MgNi₄Au [F4̄3m, no. 216] by DFT (r2SCAN) -> energy above hull 124 meV/atom, cohesive energy 4.04 eV/atom, states at Fermi level 0.69 per eV per atom, unenhanced Sommerfeld coefficient 9.78 mJ/(mol K²), density 9.96 g/cm³, formation energy with spin-orbit coupling -0.087 eV/atom
Hf₂Rh₃Sn [P3̄m1, no. 164] by DFT (r2SCAN) -> energy above hull 36 meV/atom, cohesive energy 6.24 eV/atom, states at Fermi level 0.60 per eV per atom, unenhanced Sommerfeld coefficient 8.52 mJ/(mol K²), density 12.68 g/cm³, formation energy with spin-orbit coupling -0.857 eV/atom
ScIr4Sn6 [I-42m] by DFT (r2SCAN) -> energy above hull 87 meV/atom, cohesive energy 5.12 eV/atom, states at Fermi level 0.29 per eV per atom, unenhanced Sommerfeld coefficient 7.6 mJ/(mol K²), density 10.92 g/cm³, formation energy with spin-orbit coupling -0.365 eV/atom
Ni₂Pt₅Ga [Pbam, no. 55] by DFT (r2SCAN) -> energy above hull 22 meV/atom, cohesive energy 5.35 eV/atom, states at Fermi level 0.62 per eV per atom, unenhanced Sommerfeld coefficient 11.60 mJ/(mol K²), density 17.12 g/cm³, formation energy with spin-orbit coupling -0.264 eV/atom
Zr₂Pd₂Zn [P4/mbm, no. 127] by DFT (r2SCAN) -> energy above hull 61 meV/atom, cohesive energy 4.78 eV/atom, states at Fermi level 0.73 per eV per atom, unenhanced Sommerfeld coefficient 8.60 mJ/(mol K²), density 8.31 g/cm³
V₃Mo₃Fe [P2₁/m, no. 11] by DFT (r2SCAN) -> energy above hull 102 meV/atom, cohesive energy 5.11 eV/atom, states at Fermi level 0.82 per eV per atom, unenhanced Sommerfeld coefficient 13.58 mJ/(mol K²), density 8.37 g/cm³
La₂Pd₄ZnGe₃ [P4̄m2, no. 115] by DFT (r2SCAN) -> energy above hull 14 meV/atom, cohesive energy 4.60 eV/atom, states at Fermi level 0.52 per eV per atom, unenhanced Sommerfeld coefficient 12.2 mJ/(mol K²), density 8.46 g/cm³
Zr₂Fe₅SiB₂ [Pm, no. 6] by DFT (r2SCAN) -> energy above hull 229 meV/atom, cohesive energy 5.48 eV/atom, states at Fermi level 0.39 per eV per atom, unenhanced Sommerfeld coefficient 9.1 mJ/(mol K²), density 7.38 g/cm³
Y5ZrRu6 [Immm] by DFT (r2SCAN) -> energy above hull 30 meV/atom, cohesive energy 5.71 eV/atom, states at Fermi level 0.53 per eV per atom, unenhanced Sommerfeld coefficient 14.9 mJ/(mol K²), density 8.28 g/cm³
PaPu₄O₁₀ [I4/m, no. 87] by DFT (r2SCAN) -> energy above hull 0.0 meV/atom, cohesive energy 6.90 eV/atom, states at Fermi level 0.50 per eV per atom, unenhanced Sommerfeld coefficient 17.7 mJ/(mol K²), density 11.42 g/cm³, formation energy with spin-orbit coupling -3.742 eV/atom
TaV₂B₄ [Immm, no. 71] by DFT (r2SCAN) -> energy above hull 10 meV/atom, cohesive energy 6.86 eV/atom, states at Fermi level 0.37 per eV per atom, unenhanced Sommerfeld coefficient 6.09 mJ/(mol K²), density 8.52 g/cm³, formation energy with spin-orbit coupling -0.851 eV/atom
La6Ru3Au [P21/m] by DFT (r2SCAN) -> energy above hull 34 meV/atom, cohesive energy 4.98 eV/atom, states at Fermi level 0.64 per eV per atom, unenhanced Sommerfeld coefficient 15.1 mJ/(mol K²), density 7.68 g/cm³, formation energy with spin-orbit coupling -0.389 eV/atom
TaCoGa₂ [P4/mmm, no. 123] by DFT (r2SCAN) -> energy above hull 109 meV/atom, cohesive energy 4.78 eV/atom, states at Fermi level 0.34 per eV per atom, unenhanced Sommerfeld coefficient 3.24 mJ/(mol K²), density 11.32 g/cm³, formation energy with spin-orbit coupling -0.185 eV/atom
BaPt₂Sb₂ [C2/m, no. 12] by r2SCAN+rVV10 -> energy above hull 41 meV/atom, cohesive energy 4.87 eV/atom, states at Fermi level 0.49 per eV per atom, unenhanced Sommerfeld coefficient 5.80 mJ/(mol K²), density 10.19 g/cm³, formation energy with spin-orbit coupling -0.823 eV/atom; vs measured: BaPt2Sb2 (monoclinic variant of CaBe2Ge2 type, C2/m): Sommerfeld coefficient 8.6 mJ/(mol K²) (polycrystal)
La₂RhPd₂ [Amm2, no. 38] by DFT (r2SCAN) -> energy above hull 69 meV/atom, cohesive energy 5.08 eV/atom, states at Fermi level 0.51 per eV per atom, unenhanced Sommerfeld coefficient 6.00 mJ/(mol K²), density 8.67 g/cm³
Pt₃ZnAl₂ [P4/mmm, no. 123] by DFT (r2SCAN) -> energy above hull 61 meV/atom, cohesive energy 5.18 eV/atom, states at Fermi level 0.36 per eV per atom, unenhanced Sommerfeld coefficient 5.10 mJ/(mol K²), density 13.63 g/cm³, formation energy with spin-orbit coupling -0.861 eV/atom